First-principles data

Formula	Space group	Functional	Result
ZrTiGeSi3	C2, no. 5	PBE	unit-cell volume 191.3 Å³; number of formula units Z 2; volume per atom 15.94 Å³
Ti3V3MoNi	R-3, no. 148	PBEsol	unit-cell volume (hexagonal axes, Z = 6) 676.4 Å³
YNiAg	Cmcm, no. 63	r²SCAN	unit-cell volume (12 atoms) 224.9 Å³
Y2PtP	Amm2, no. 38	PET-OMat-S (machine-learned potential)	unit-cell volume 173.7 Å³; number of formula units Z 2; volume per atom 21.71 Å³
YSc6Os3	P4/mmm, no. 123	r²SCAN	unit-cell volume 213.1 Å³; number of formula units Z 1
InScZnO4	R3m	SevenNet-0 (machine-learned potential)	unit-cell volume (hexagonal axes) 274.4 Å³; number of atoms in the cell 21; volume per atom 13.06 Å³
Ni5GeSi	P4/mmm	PBEsol	unit-cell volume 79.88 Å³; number of formula units Z 1
RbTiTe2	R-3m, no. 166	r²SCAN+rVV10	unit-cell volume (hexagonal axes) 374.6 Å³; number of atoms in the cell 12
B6N5Sb	R32	rev-vdW-DF2	unit-cell volume (hexagonal axes, 36 atoms) 390.5 Å³
Ir2FeNi	I-4m2, no. 119	r²SCAN+rVV10	unit-cell volume 102.1 Å³; number of formula units Z 2; volume per atom 12.76 Å³
HoFeO3 perovskite	-	r²SCAN+U	unit-cell volume (20 atoms) 222.8 Å³
CaNiF6	R-3, no. 148	PBEsol+U	unit-cell volume (hexagonal axes) 312.5 Å³; number of formula units Z 3
HfCuGa	P-6m2	r²SCAN	unit-cell volume (Z = 2) 96.30 Å³
LiAgHgSnS3Te	Cc	PET-OMat-S (machine-learned potential)	unit-cell volume 855.4 Å³; number of formula units Z 4
CdAs2P2	P21/c, no. 14	r²SCAN	unit-cell volume (Z = 2) 227.5 Å³
Mg3Pb3Se5Te	P3m1, no. 156	PET-OMat-S (machine-learned potential)	unit-cell volume 406.0 Å³; number of formula units Z 1; volume per atom 33.83 Å³
LiPt2Ga	Fm-3m, no. 225	r²SCAN	unit-cell volume 216.0 Å³; number of formula units Z 4
SrCaTa2O6	Imm2, no. 44	r²SCAN	unit-cell volume 255.4 Å³; number of formula units Z 2; volume per atom 12.77 Å³
alpha-MgAgSb	-	r²SCANh	unit-cell volume 1072 Å³; number of atoms in the cell 48; volume per atom 22.33 Å³
InAlPAs	I41md	PBEsol	unit-cell volume (16 atoms) 314.0 Å³
MnFe3	P4/mmm, no. 123	MEAM (force field)	unit-cell volume (Z = 1) 47.40 Å³
Ca3YO4	C2/m, no. 12	r²SCAN	unit-cell volume (16 atoms) 219.5 Å³
CsMnTiBr6	P312, no. 149	r²SCAN+U+rVV10	unit-cell volume (9 atoms) 325.5 Å³
TiCuAl2	I-4m2	GAM	unit-cell volume (8 atoms) 118.8 Å³